Simulation summary

We ran r2SCAN meta-GGA on SmNiB4 (I4/mmm) and found that its plasma frequency is 2.79 eV, its rms Fermi velocity is 3.21 ×10⁵ m/s, its resistivity times mean free path is 22.6 ×10⁻¹⁶ Ω m², its lowest plasma frequency is 2.79 eV, its highest plasma frequency is 2.80 eV and its resistivity times mean free path along best axis is 22.0 ×10⁻¹⁶ Ω m². We ran r2SCAN meta-GGA on Sr3Pd2 (R-3) and found that its plasma frequency is 2.22 eV, its rms Fermi velocity is 4.04 ×10⁵ m/s, its resistivity times mean free path is 41.8 ×10⁻¹⁶ Ω m², its lowest plasma frequency is 2.00 eV, its highest plasma frequency is 2.60 eV and its resistivity times mean free path along best axis is 32.1 ×10⁻¹⁶ Ω m². We ran r2SCAN meta-GGA on YCuP2 (P4/nmm) and found that its plasma frequency is 5.26 eV, its rms Fermi velocity is 9.86 ×10⁵ m/s, its resistivity times mean free path is 19.3 ×10⁻¹⁶ Ω m², its lowest plasma frequency is 1.20 eV, its highest plasma frequency is 6.38 eV and its resistivity times mean free path along best axis is 13.1 ×10⁻¹⁶ Ω m². We ran r2SCAN meta-GGA on Ti4AgIn3 (I4/mmm) and found that its plasma frequency is 2.61 eV, its rms Fermi velocity is 3.78 ×10⁵ m/s, its resistivity times mean free path is 28.9 ×10⁻¹⁶ Ω m², its lowest plasma frequency is 1.24 eV, its highest plasma frequency is 3.07 eV and its resistivity times mean free path along best axis is 21.3 ×10⁻¹⁶ Ω m². We ran r2SCAN meta-GGA on Sc2CrC2 (C2/m) and found that its plasma frequency is 1.70 eV, its rms Fermi velocity is 2.01 ×10⁵ m/s, its resistivity times mean free path is 37.7 ×10⁻¹⁶ Ω m², its lowest plasma frequency is 1.45 eV, its highest plasma frequency is 1.83 eV and its resistivity times mean free path along best axis is 33.0 ×10⁻¹⁶ Ω m². When PdAu2Zn4 (Cmmm) is calculated with r2SCAN meta-GGA, the plasma frequency is 6.82 eV, the rms Fermi velocity is 9.61 ×10⁵ m/s, the resistivity times mean free path is 10.9 ×10⁻¹⁶ Ω m², the lowest plasma frequency is 6.40 eV, the highest plasma frequency is 7.02 eV and the resistivity times mean free path along best axis is 10.4 ×10⁻¹⁶ Ω m². We ran r2SCAN meta-GGA on La6RuAu5 (Immm) and found that its plasma frequency is 3.48 eV, its rms Fermi velocity is 3.83 ×10⁵ m/s, its resistivity times mean free path is 16.9 ×10⁻¹⁶ Ω m², its lowest plasma frequency is 3.29 eV, its highest plasma frequency is 3.62 eV and its resistivity times mean free path along best axis is 15.8 ×10⁻¹⁶ Ω m². We ran r2SCAN meta-GGA on Sr3CuAg2 (Pnma) and found that its plasma frequency is 2.17 eV, its rms Fermi velocity is 3.35 ×10⁵ m/s, its resistivity times mean free path is 38.0 ×10⁻¹⁶ Ω m², its lowest plasma frequency is 1.60 eV, its highest plasma frequency is 3.00 eV and its resistivity times mean free path along best axis is 21.9 ×10⁻¹⁶ Ω m². We ran r2SCAN meta-GGA on ScMgRh4 (F-43m) and found that its plasma frequency is 4.68 eV, its rms Fermi velocity is 4.74 ×10⁵ m/s and its resistivity times mean free path is 11.2 ×10⁻¹⁶ Ω m². We ran r2SCAN meta-GGA on SmAlGe (I41md) and found that its plasma frequency is 1.17 eV, its rms Fermi velocity is 5.15 ×10⁵ m/s, its resistivity times mean free path is 199 ×10⁻¹⁶ Ω m², its lowest plasma frequency is 0.88 eV, its highest plasma frequency is 1.29 eV and its resistivity times mean free path along best axis is 172 ×10⁻¹⁶ Ω m². When RbCH4 (Pnma) is calculated with r²SCAN+rVV10, the plasma frequency is 2.61 eV, the rms Fermi velocity is 6.35 ×10⁵ m/s, the resistivity times mean free path is 46.2 ×10⁻¹⁶ Ω m², the lowest plasma frequency is 0.76 eV, the highest plasma frequency is 3.16 eV and the resistivity times mean free path along best axis is 31.9 ×10⁻¹⁶ Ω m². When Ba8Ni2Ag (C2/m) is calculated with r2SCAN meta-GGA, the plasma frequency is 1.77 eV, the rms Fermi velocity is 2.96 ×10⁵ m/s, the resistivity times mean free path is 49.1 ×10⁻¹⁶ Ω m², the lowest plasma frequency is 1.65 eV, the highest plasma frequency is 1.89 eV and the resistivity times mean free path along best axis is 45.1 ×10⁻¹⁶ Ω m². When Ni2ZnGa4 (R-3m) is calculated with r2SCAN meta-GGA, the plasma frequency is 6.50 eV, the rms Fermi velocity is 7.75 ×10⁵ m/s, the resistivity times mean free path is 9.80 ×10⁻¹⁶ Ω m², the lowest plasma frequency is 4.27 eV, the highest plasma frequency is 7.36 eV and the resistivity times mean free path along best axis is 7.88 ×10⁻¹⁶ Ω m². When YAg2Au8 (C2/m) is calculated with r2SCAN meta-GGA, the plasma frequency is 4.85 eV, the rms Fermi velocity is 7.79 ×10⁵ m/s, the resistivity times mean free path is 17.5 ×10⁻¹⁶ Ω m², the lowest plasma frequency is 4.51 eV, the highest plasma frequency is 5.14 eV and the resistivity times mean free path along best axis is 15.6 ×10⁻¹⁶ Ω m². We ran r²SCAN+rVV10 on CeTe2S (Cmcm) and found that its plasma frequency is 5.72 eV, its rms Fermi velocity is 13.0 ×10⁵ m/s, its resistivity times mean free path is 20.0 ×10⁻¹⁶ Ω m², its lowest plasma frequency is 0.19 eV, its highest plasma frequency is 7.02 eV and its resistivity times mean free path along best axis is 13.3 ×10⁻¹⁶ Ω m². We ran r2SCAN meta-GGA on HfZrZn2 (P4/mmm) and found that its plasma frequency is 2.18 eV, its rms Fermi velocity is 4.32 ×10⁵ m/s, its resistivity times mean free path is 46.5 ×10⁻¹⁶ Ω m², its lowest plasma frequency is 2.09 eV, its highest plasma frequency is 2.23 eV and its resistivity times mean free path along best axis is 44.7 ×10⁻¹⁶ Ω m². When Hf3Co2Rh (Cmmm) is calculated with r2SCAN meta-GGA, the plasma frequency is 4.26 eV, the rms Fermi velocity is 4.86 ×10⁵ m/s, the resistivity times mean free path is 13.7 ×10⁻¹⁶ Ω m², the lowest plasma frequency is 3.46 eV, the highest plasma frequency is 5.07 eV and the resistivity times mean free path along best axis is 10.1 ×10⁻¹⁶ Ω m². When Ca2MgSn (P4/mmm) is calculated with r2SCAN meta-GGA, the plasma frequency is 3.82 eV, the rms Fermi velocity is 7.31 ×10⁵ m/s, the resistivity times mean free path is 26.5 ×10⁻¹⁶ Ω m², the lowest plasma frequency is 2.83 eV, the highest plasma frequency is 5.27 eV and the resistivity times mean free path along best axis is 13.1 ×10⁻¹⁶ Ω m². When CaGa6 (P4/mmm) is calculated with r2SCAN meta-GGA, the plasma frequency is 5.36 eV, the rms Fermi velocity is 9.23 ×10⁵ m/s, the resistivity times mean free path is 16.5 ×10⁻¹⁶ Ω m², the lowest plasma frequency is 3.04 eV, the highest plasma frequency is 6.21 eV and the resistivity times mean free path along best axis is 12.6 ×10⁻¹⁶ Ω m². When Mg4Rh (I4/m) is calculated with r2SCAN meta-GGA, the plasma frequency is 4.80 eV, the rms Fermi velocity is 7.23 ×10⁵ m/s, the resistivity times mean free path is 17.0 ×10⁻¹⁶ Ω m², the lowest plasma frequency is 4.00 eV, the highest plasma frequency is 5.15 eV and the resistivity times mean free path along best axis is 15.3 ×10⁻¹⁶ Ω m². When MgNi3Ge2 (P63/mmc) is calculated with r2SCAN meta-GGA, the plasma frequency is 5.39 eV, the rms Fermi velocity is 5.49 ×10⁵ m/s, the resistivity times mean free path is 10.3 ×10⁻¹⁶ Ω m², the lowest plasma frequency is 4.05 eV, the highest plasma frequency is 5.94 eV and the resistivity times mean free path along best axis is 8.97 ×10⁻¹⁶ Ω m². When ScTiTe4 (P2/m) is calculated with r²SCAN+rVV10, the plasma frequency is 3.34 eV, the rms Fermi velocity is 6.12 ×10⁵ m/s, the resistivity times mean free path is 28.6 ×10⁻¹⁶ Ω m², the lowest plasma frequency is 2.62 eV, the highest plasma frequency is 3.73 eV and the resistivity times mean free path along best axis is 22.9 ×10⁻¹⁶ Ω m². We ran r2SCAN meta-GGA on V2RhIr9 (P4/mmm) and found that its plasma frequency is 5.13 eV, its rms Fermi velocity is 4.27 ×10⁵ m/s, its resistivity times mean free path is 8.99 ×10⁻¹⁶ Ω m², its lowest plasma frequency is 4.00 eV, its highest plasma frequency is 5.60 eV and its resistivity times mean free path along best axis is 7.64 ×10⁻¹⁶ Ω m². When Sc5Pt2Ga5 (C2/m) is calculated with r2SCAN meta-GGA, the plasma frequency is 2.56 eV, the rms Fermi velocity is 3.13 ×10⁵ m/s, the resistivity times mean free path is 25.3 ×10⁻¹⁶ Ω m², the lowest plasma frequency is 2.21 eV, the highest plasma frequency is 3.07 eV and the resistivity times mean free path along best axis is 18.0 ×10⁻¹⁶ Ω m². When Ag3Au2Ga (Pmm2) is calculated with r2SCAN meta-GGA, the plasma frequency is 6.55 eV, the rms Fermi velocity is 10.6 ×10⁵ m/s, the resistivity times mean free path is 12.8 ×10⁻¹⁶ Ω m², the lowest plasma frequency is 5.97 eV, the highest plasma frequency is 7.10 eV and the resistivity times mean free path along best axis is 11.4 ×10⁻¹⁶ Ω m². We ran r2SCAN meta-GGA on Y2AlSi (Pmc21) and found that its plasma frequency is 2.29 eV, its rms Fermi velocity is 3.61 ×10⁵ m/s, its resistivity times mean free path is 35.8 ×10⁻¹⁶ Ω m², its lowest plasma frequency is 0.85 eV, its highest plasma frequency is 3.74 eV and its resistivity times mean free path along best axis is 14.4 ×10⁻¹⁶ Ω m². We ran r2SCAN meta-GGA on Zr3Ni2Si4 (C2/m) and found that its plasma frequency is 2.59 eV, its rms Fermi velocity is 3.30 ×10⁵ m/s, its resistivity times mean free path is 26.1 ×10⁻¹⁶ Ω m², its lowest plasma frequency is 2.35 eV, its highest plasma frequency is 2.98 eV and its resistivity times mean free path along best axis is 20.4 ×10⁻¹⁶ Ω m². When Sc3TlB (Pm-3m) is calculated with r2SCAN meta-GGA, the plasma frequency is 2.89 eV, the rms Fermi velocity is 2.89 ×10⁵ m/s and the resistivity times mean free path is 19.0 ×10⁻¹⁶ Ω m². When L11 NiCu is calculated with r2SCAN meta-GGA, the plasma frequency is 5.70 eV, the rms Fermi velocity is 4.94 ×10⁵ m/s, the resistivity times mean free path is 7.81 ×10⁻¹⁶ Ω m², the lowest plasma frequency is 5.25 eV, the highest plasma frequency is 5.92 eV and the resistivity times mean free path along best axis is 7.07 ×10⁻¹⁶ Ω m². When Ca5InSn4 (P4/mmm) is calculated with r2SCAN meta-GGA, the plasma frequency is 5.29 eV, the rms Fermi velocity is 9.41 ×10⁵ m/s, the resistivity times mean free path is 18.2 ×10⁻¹⁶ Ω m², the lowest plasma frequency is 1.99 eV, the highest plasma frequency is 6.32 eV and the resistivity times mean free path along best axis is 13.1 ×10⁻¹⁶ Ω m². We ran r2SCAN meta-GGA on FeRh2Ir8 (C2/m) and found that its plasma frequency is 3.37 eV, its rms Fermi velocity is 2.49 ×10⁵ m/s, its resistivity times mean free path is 11.9 ×10⁻¹⁶ Ω m², its lowest plasma frequency is 3.03 eV, its highest plasma frequency is 3.53 eV and its resistivity times mean free path along best axis is 10.7 ×10⁻¹⁶ Ω m². We ran r2SCAN meta-GGA on Sr2ScIr4Ge3 (P-4m2) and found that its plasma frequency is 3.27 eV, its rms Fermi velocity is 4.34 ×10⁵ m/s, its resistivity times mean free path is 20.6 ×10⁻¹⁶ Ω m², its lowest plasma frequency is 2.85 eV, its highest plasma frequency is 3.46 eV and its resistivity times mean free path along best axis is 18.0 ×10⁻¹⁶ Ω m².